crystal, space group, theory, result
Ba8P3NBr4, R-3m, r2SCAN+rVV10, "cell volume (hexagonal axes, Z = 3) 1677 Å³"
PdNiInSb, Pmn2_1, r2SCAN meta-GGA, conventional cell volume 145.8 Å³; number of formula units Z 2
Ti2CN, P4/mmm, GFN1-xTB (tight binding), cell volume V 38.11 Å³; number of atoms in the cell 4
YSi3, Cmcm, HSE06 hybrid DFT, volume of the unit cell (Z = 4) 300.6 Å³; volume per atom 18.79 Å³